r²SCAN predicts that K2NHS2O7 (P21/c) has a nearest-neighbour bond length d(N–H) of 1.03 Å, a nearest-neighbour bond length d(N–O) of 1.45 Å, a nearest-neighbour bond length d(S–O) of 1.45 Å and a nearest-neighbour bond length d(K–O) of 2.71 Å.
r²SCAN+rVV10 gives RbScAu2Sb2 (P-3m1) a nearest-neighbour bond length d(Au–Sb) of 2.71 Å, a nearest-neighbour bond length d(Sc–Au) of 2.96 Å and a nearest-neighbour bond length d(Rb–Sb) of 3.67 Å.
r²SCAN+rVV10 gives Pb7PoBr12 (R-3) a nearest-neighbour bond length d(Pb–Br) of 3.01 Å and a nearest-neighbour bond length d(Pb–Po) of 3.26 Å.
r²SCAN predicts that NiPd4Al5 (P4/mmm) has a nearest-neighbour bond length d(Ni–Al) of 2.52 Å and a nearest-neighbour bond length d(Pd–Al) of 2.63 Å.
r²SCAN+U predicts that Ba3MnTi2O9 (P-3m1) has a nearest-neighbour bond length d(Mn–O) of 1.95 Å, a nearest-neighbour bond length d(Ti–O) of 1.99 Å and a nearest-neighbour bond length d(Ba–O) of 2.79 Å.
r²SCAN gives Pd3Cd2In (Cmmm) a nearest-neighbour bond length d(Pd–In) of 2.76 Å and a nearest-neighbour bond length d(Pd–Cd) of 2.81 Å.
r²SCAN predicts that YAg3In2 (C2/m) has a nearest-neighbour bond length d(Ag–In) of 2.72 Å and a nearest-neighbour bond length d(Y–Ag) of 3.21 Å.
r²SCAN gives CoRhIO6 (P-31c) a nearest-neighbour bond length d(I–O) of 1.92 Å, a nearest-neighbour bond length d(Rh–O) of 2.01 Å and a nearest-neighbour bond length d(Co–O) of 2.12 Å.
r²SCAN gives Sr3NbO6 (P21/c) a nearest-neighbour bond length d(Nb–O) of 1.98 Å and a nearest-neighbour bond length d(Sr–O) of 2.43 Å.
r²SCAN+U+rVV10 predicts that InCrF4 (C2/m) has a nearest-neighbour bond length d(Cr–F) of 1.89 Å and a nearest-neighbour bond length d(In–F) of 2.47 Å.
r²SCAN predicts that Rb2AgNbO4 (I-4) has a nearest-neighbour bond length d(Nb–O) of 1.86 Å, a nearest-neighbour bond length d(Ag–O) of 2.32 Å and a nearest-neighbour bond length d(Rb–O) of 2.75 Å.
r²SCAN predicts that Sc6GaSe3S2 (C2/m) has a nearest-neighbour bond length d(Sc–S) of 2.59 Å, a nearest-neighbour bond length d(Sc–Ga) of 2.64 Å and a nearest-neighbour bond length d(Sc–Se) of 2.74 Å.
r²SCAN gives Na2CaP4O12 (P4/nbm) a nearest-neighbour bond length d(P–O) of 1.48 Å, a nearest-neighbour bond length d(Na–O) of 2.29 Å and a nearest-neighbour bond length d(Ca–O) of 2.46 Å.
r²SCAN+rVV10 predicts that Cs2KBP2 (C2/m) has a nearest-neighbour bond length d(B–P) of 1.77 Å, a nearest-neighbour bond length d(K–P) of 3.20 Å and a nearest-neighbour bond length d(Cs–B) of 3.43 Å.
r²SCAN gives SrCa8Ir2 (C2/m) a nearest-neighbour bond length d(Ca–Ir) of 2.92 Å and a nearest-neighbour bond length d(Sr–Ca) of 3.95 Å.
r²SCAN gives Ca4In3 (R-3m) a nearest-neighbour bond length d(Ca–In) of 3.28 Å.
r²SCAN predicts that Ba4SrPu3O12 (Im-3m) has a nearest-neighbour bond length d(Pu–O) of 2.04 Å, a nearest-neighbour bond length d(Sr–O) of 2.37 Å and a nearest-neighbour bond length d(Ba–O) of 3.12 Å.
r²SCAN+U+rVV10 gives Tl2HgMnCl6 (C2/m) a nearest-neighbour bond length d(Mn–Cl) of 2.51 Å, a nearest-neighbour bond length d(Hg–Cl) of 2.56 Å and a nearest-neighbour bond length d(Tl–Cl) of 3.21 Å.
r²SCAN+rVV10 predicts that ordered Rb0.5Li0.5GaCl4 (R-3) has a nearest-neighbour bond length d(Ga–Cl) of 2.18 Å, a nearest-neighbour bond length d(Li–Cl) of 2.58 Å and a nearest-neighbour bond length d(Rb–Cl) of 3.58 Å.
r²SCAN+rVV10 predicts that La2Au2Sb (P4/mbm) has a NN Au–Au separation of 2.78 Å, a nearest-neighbour bond length d(La–Au) of 3.07 Å and a nearest-neighbour bond length d(Au–Sb) of 3.15 Å.
r²SCAN+U gives CaMo2O4 (Pmmn) a nearest-neighbour bond length d(Mo–O) of 2.11 Å and a nearest-neighbour bond length d(Ca–O) of 2.29 Å.
r²SCAN gives Ni2Sb3Te (Pm) a nearest-neighbour bond length d(Ni–Sb) of 2.54 Å and a nearest-neighbour bond length d(Ni–Te) of 2.55 Å.
r²SCAN+rVV10 predicts that AuAlS2 (Ibam) has a nearest-neighbour bond length d(Al–S) of 2.28 Å and a nearest-neighbour bond length d(Au–S) of 2.34 Å.
r²SCAN predicts that TiIrCu (Cmcm) has a NN Cu–Cu separation of 2.43 Å, a nearest-neighbour bond length d(Ir–Cu) of 2.58 Å and a nearest-neighbour bond length d(Ti–Ir) of 2.59 Å.
r²SCAN predicts that La3Ir2Pd2Sn4 (Immm) has a nearest-neighbour bond length d(Ir–Sn) of 2.62 Å, a nearest-neighbour bond length d(Pd–Sn) of 2.62 Å, a nearest-neighbour bond length d(La–Ir) of 3.34 Å and a nearest-neighbour bond length d(La–Pd) of 3.42 Å.
r²SCAN gives Fe2C (Pnnm) a nearest-neighbour bond length d(Fe–C) of 1.91 Å.
r²SCAN gives Ta2W3Mo2 (R-3m) a nearest-neighbour bond length d(W–Mo) of 2.73 Å and a nearest-neighbour bond length d(Ta–Mo) of 2.74 Å.
r²SCAN gives TiTaCrRh (F-43m) a nearest-neighbour bond length d(Ta–Cr) of 2.67 Å, a nearest-neighbour bond length d(Ti–Cr) of 2.67 Å and a nearest-neighbour bond length d(Ti–Rh) of 2.67 Å.
r²SCAN gives CuCo3(PO4)4 (Pm) a nearest-neighbour bond length d(P–O) of 1.50 Å, a nearest-neighbour bond length d(Cu–O) of 1.81 Å and a nearest-neighbour bond length d(Co–O) of 1.84 Å.
r²SCAN predicts that K4CePa3O12 (Im-3m) has a nearest-neighbour bond length d(Pa–O) of 2.12 Å, a nearest-neighbour bond length d(Ce–O) of 2.24 Å and a nearest-neighbour bond length d(K–O) of 3.08 Å.
r²SCAN predicts that Sr2Pd3Zn4Ga (P-4m2) has a nearest-neighbour bond length d(Pd–Zn) of 2.55 Å, a nearest-neighbour bond length d(Zn–Ga) of 2.57 Å and a nearest-neighbour bond length d(Sr–Zn) of 3.33 Å.
r²SCAN predicts that BaMg3Rh2 (P6/mmm) has a nearest-neighbour bond length d(Mg–Rh) of 2.66 Å and a nearest-neighbour bond length d(Ba–Rh) of 3.62 Å.